First-principles data

compound, symmetry, method, remark, result
3R-WS2, R3m, GFN1-xTB (tight binding), doubtful: it relaxed to a cell whose proportions differ from the given one's by over 8%, "volume of the conventional unit cell (hexagonal axes, 9 atoms) 152.5 Å³; volume per atom 16.95 Å³"
Al4As2PSb, Pm, PET-MAD-S 1.6 (machine-learned potential), -, volume of the conventional unit cell 191.0 Å³; number of formula units Z 1; volume per atom 23.87 Å³